Calculated properties

Within PBEsol+DMFT, Nb2BAs in P6_3/mmc, #194 is found to have an electronic specific heat coefficient Cel/T of 3.128 mJ/(mol K²). Within PBEsol+DMFT, the Ti-Pt-Al compound TiPtAl2 in P4/mmm, #123 is found to have an electronic specific heat coefficient Cel/T of 3.500 mJ/(mol K²). the Co-Al compound Co3Al4 in I4/mmm, #139 (+0.75% biaxial strain in the (001) plane) was studied in PBEsol+DMFT, where its electronic specific heat coefficient Cel/T equals 46.151 mJ/(mol K²). Ni2RuRh in I-4m2 was studied in r²SCAN, where its energy above the hull (EAH) equals 74 meV per atom, its cohesion energy equals 5.19 eV per atom, its DOS at the Fermi level equals 0.96 per eV per atom, its bare electronic specific heat coefficient γ equals 9.08 mJ/(mol K²) and its density ρ equals 11.07 g/cc. the manganese niobium oxide Mn3Nb6O11 in P-3m1, #164 was studied in r2SCAN+U, where its phonon entropy Sph(50 K) equals 14 J/(mol K), its phonon entropy Sph(100 K) equals 72 J/(mol K), its phonon entropy Sph(200 K) equals 230 J/(mol K), its phonon entropy Sph(298 K) equals 372 J/(mol K), its phonon entropy Sph(600 K) equals 678 J/(mol K) and its phonon entropy Sph(1000 K) equals 922 J/(mol K). Within r2SCAN+U, La2Ni2O5 in P42/m is found to have a phonon entropy Sph(50 K) of 11.7 J/(mol K), a phonon entropy Sph(100 K) of 44.1 J/(mol K), a phonon entropy Sph(200 K) of 118.8 J/(mol K), a phonon entropy Sph(298 K) of 183.6 J/(mol K), a phonon entropy Sph(600 K) of 321.3 J/(mol K) and a phonon entropy Sph(1000 K) of 432.0 J/(mol K). the Ba-Zn-Sn compound Ba2Zn2Sn in Cmmm, #65 was studied in r²SCAN, where its energy above the hull (EAH) equals 148 meV per atom, its cohesion energy equals 2.45 eV per atom, its DOS at the Fermi level equals 0.49 per eV per atom, its bare electronic specific heat coefficient γ equals 5.75 mJ/(mol K²), its density ρ equals 5.58 g/cc and its energy of formation including the spin-orbit interaction equals -0.393 eV per atom. Within r2SCAN+U, quasi-harmonic to first order, at constant pressure, with the electrons' part, if any, Zn2BeFeSi2O8 in R3, #146 is found to have a constant-pressure heat capacity Cp at 300 K calculated with r2SCAN+U of 234 J/(mol K). Within PBEsol+DMFT, Nb2Mo2SeTe7 in P3m1, #156 is found to have an electronic specific heat coefficient Cel/T of 22.62 mJ/(mol K²). Ni3PtCu in C2/m was studied in r²SCAN, where its energy above the hull (EAH) equals 113 meV per atom, its cohesion energy equals 4.68 eV per atom, its DOS at the Fermi level equals 0.90 per eV per atom, its bare electronic specific heat coefficient γ equals 10.55 mJ/(mol K²), its density ρ equals 12.16 g/cc and its energy of formation including the spin-orbit interaction equals 0.022 eV per atom. Within r²SCAN, the magnesium cobalt silicide Mg2Co3Si in P6_3/mmc, #194 is found to have an energy above the hull (EAH) of 0.0 meV per atom, a cohesion energy of 3.91 eV per atom, a DOS at the Fermi level of 0.62 per eV per atom, a bare electronic specific heat coefficient γ of 8.76 mJ/(mol K²) and a density ρ of 5.31 g/cc. Within r²SCAN, the Ni-Ir-Pt compound Ni8IrPt2 in P-1, #2 is found to have an energy above the hull (EAH) of 22 meV per atom, a cohesion energy of 5.11 eV per atom, a DOS at the Fermi level of 0.99 per eV per atom, a bare electronic specific heat coefficient γ of 25.7 mJ/(mol K²), a density ρ of 13.33 g/cc and an energy of formation including the spin-orbit interaction of -0.048 eV per atom. Within PET-OMAD-S (machine-learned potential), PbSi5C6 in C222, #21 is found to have a wavenumber of the lowest-lying optical phonon at the Brillouin zone centre (negative if imaginary) of 137.2 cm⁻¹, an orientation-averaged linear thermal expansion coefficient αL(300 K) of 2.875 ppm/K, a Grüneisen constant γ at 300 K of 0.757, a heat capacity at constant pressure (300 K) of 180.8 J/(mol K) and an entropy at 298.15 K of 139.7 J/(mol K). the cobalt iron selenide Co3FeSe4 in Cm, #8 was studied in r²SCAN, where its energy above the hull (EAH) equals 39 meV per atom, its cohesion energy equals 3.92 eV per atom, its DOS at the Fermi level equals 0.09 per eV per atom, its bare electronic specific heat coefficient γ equals 1.76 mJ/(mol K²) and its density ρ equals 5.41 g/cc. La2YSbO7 in Imma, #74 was studied in r²SCAN, where its phonon entropy Sph(50 K) equals 19 J/(mol K), its phonon entropy Sph(100 K) equals 65 J/(mol K), its phonon entropy Sph(200 K) equals 162 J/(mol K), its phonon entropy Sph(298 K) equals 242 J/(mol K), its phonon entropy Sph(600 K) equals 411 J/(mol K) and its phonon entropy Sph(1000 K) equals 547 J/(mol K). Within r²SCAN, Zn-doped Au5Sn (Zn on 4/20 Au sites) (remark: it fails the test of stability) is found to have a volume change on formation from the elements of 0.596 %, a formation enthalpy of -0.1018 eV/atom and a ΔE vs. competing phases of 0.063 eV/atom. Within r²SCAN, the Sc-Rh-Ga compound Sc3Rh4Ga in R-3m, #166 is found to have an energy above the hull (EAH) of 20 meV per atom, a cohesion energy of 5.62 eV per atom, a DOS at the Fermi level of 0.17 per eV per atom, a bare electronic specific heat coefficient γ of 3.12 mJ/(mol K²) and a density ρ of 8.17 g/cc. Within r²SCAN, the La-Ir-Ga compound La2Ir3Ga in R-3m, #166 is found to have an energy above the hull (EAH) of 16 meV per atom, a cohesion energy of 6.15 eV per atom, a DOS at the Fermi level of 0.39 per eV per atom, a bare electronic specific heat coefficient γ of 5.52 mJ/(mol K²), a density ρ of 13.36 g/cc and an energy of formation including the spin-orbit interaction of -0.786 eV per atom. Within r²SCAN, MnFe2Sn3 in Cmmm is found to have a specific heat capacity at 300 K of 0.284 J/g·K and an electronic heat capacity of 2.4 J/(mol K). Within r²SCAN, the calcium iron zinc nitride Ca2FeZnN in P4/mmm, #123 is found to have an energy above the hull (EAH) of 99 meV per atom, a cohesion energy of 3.51 eV per atom, a DOS at the Fermi level of 0.42 per eV per atom, a bare electronic specific heat coefficient γ of 4.95 mJ/(mol K²) and a density ρ of 3.87 g/cc. Within r²SCAN, the manganese iron indium nitride Mn2FeInN in P4/mmm, #123 is found to have an energy above the hull (EAH) of 71 meV per atom, a cohesion energy of 3.90 eV per atom, a DOS at the Fermi level of 0.33 per eV per atom, a bare electronic specific heat coefficient γ of 3.90 mJ/(mol K²) and a density ρ of 7.51 g/cc. the Sr-Zn-Ga compound SrZn5Ga7 in Imm2, #44 was studied in r²SCAN, where its energy above the hull (EAH) equals 119 meV per atom, its cohesion energy equals 2.32 eV per atom, its DOS at the Fermi level equals 0.30 per eV per atom, its bare electronic specific heat coefficient γ equals 9.1 mJ/(mol K²) and its density ρ equals 6.56 g/cc. Within PBEsol+DMFT, the W-Ru compound WRu5 in P-62m, #189 is found to have an electronic specific heat coefficient Cel/T of 10.902 mJ/(mol K²). K2Se2O7 in C2/c, #15 was studied in r²SCAN, where its heat capacity at constant volume (50 K) equals 67 J/(mol K), its heat capacity at constant volume (100 K) equals 122 J/(mol K), its heat capacity at constant volume (200 K) equals 179 J/(mol K), its heat capacity at constant volume (298 K) equals 210 J/(mol K), its heat capacity at constant volume (600 K) equals 251 J/(mol K) and its heat capacity at constant volume (1000 K) equals 265 J/(mol K).